Computed values

Calculations on Pd2AuIn in No. 225 with PET-OMat-S (machine-learned potential) yield a conventional cell volume of 275.1 Å³ and a number of atoms in the cell of 16. With vdW-DF-cx, we obtain for BaMnO3 in P63mc a cell volume of 131.5 Å³ and a number of formula units Z of 2. With PET-MAD-S 1.6 (machine-learned potential), we obtain for PtPd2Al in P4/mmm a unit-cell volume of 58.47 Å³ and a number of formula units Z of 1. With DFT (PBEsol), we obtain for FePdNi in No. 107 a cell volume (Z = 2) of 73.27 Å³ and a volume per atom of 12.21 Å³. With GFN1-xTB (tight binding), we obtain for Si2CGe in No. 156 a cell volume (Z = 2) of 132.6 Å³. With r2SCAN meta-GGA, we obtain for InGaPAs in P3m1 a volume of the unit cell of 291.2 Å³, a number of atoms in the cell of 12 and a volume per atom of 24.26 Å³. With r2SCAN+U, we obtain for KMn2O4 in No. 6 a conventional cell volume of 94.92 Å³ and a number of formula units Z of 1. With HSE06 hybrid DFT, we obtain for CaAg2Si2 in No. 139 a conventional cell volume (Z = 2) of 192.2 Å³. Calculations on LiAgI2 in P4/mmm with r2SCAN meta-GGA yield a unit-cell volume (4 atoms) of 113.4 Å³. Calculations on Zn2CrAl3O8 in R-3m with rigid-ion Morse (force field) yield a volume of the unit cell (hexagonal axes, Z = 3) of 403.3 Å³. With DFT (PBEsol), we obtain for LiAlO2 in Cm a cell volume V (Z = 8) of 366.7 Å³. With DFT-LDA, we obtain for stannite-type copper zinc tin sulphide a unit-cell volume of 301.0 Å³ and a number of atoms in the cell of 16. With r2SCAN+rVV10, we obtain for Ba5In4Te4S7 in No. 44 a unit-cell volume of 1263 Å³, a number of formula units Z of 2 and a volume per atom of 31.58 Å³. Calculations on TiMoS2Te2 in No. 187 with vdW-DF-cx yield a cell volume (6 atoms) of 128.6 Å³. Calculations on MgAg2Te2 in No. 164 with HSE06 hybrid DFT yield a unit cell volume of 126.2 Å³ and a number of atoms in the cell of 5. Calculations on Sc2NiGa in No. 123 with r2SCAN meta-GGA yield a cell volume of 68.82 Å³ and a number of atoms in the cell of 4. With MACE-MPA-0 (machine-learned potential), we obtain for rhombohedral bismuth iron oxide (remark: not the ground state) a unit cell volume (hexagonal axes, 30 atoms) of 393.9 Å³. With r2SCAN+rVV10, we obtain for NiVTe2 in P-3m1 a volume of the conventional unit cell (4 atoms) of 83.72 Å³. Calculations on LuSiCN in No. 166 with r2SCAN meta-GGA yield a unit-cell volume (hexagonal axes, Z = 6) of 293.0 Å³ and a volume per atom of 12.21 Å³. Calculations on Na3SnIrO5 in C2/m with r2SCAN meta-GGA yield a unit-cell volume (40 atoms) of 465.2 Å³. With DFT (PBEsol), we obtain for Na2Ca2(SO4)3 in No. 199 a unit cell volume of 1013 Å³ and a number of atoms in the cell of 76. With DFT-LDA, we obtain for CaF2-type nickel disilicide a unit cell volume of 153.8 Å³ and a number of formula units Z of 4. Calculations on NbMo2WSe8 in No. 25 with DFT-LDA yield a volume of the unit cell (Z = 1) of 238.7 Å³. With r2SCAN meta-GGA, we obtain for EuNi2GeSi in No. 107 a volume of the conventional unit cell of 161.9 Å³, a number of atoms in the cell of 10 and a volume per atom of 16.19 Å³.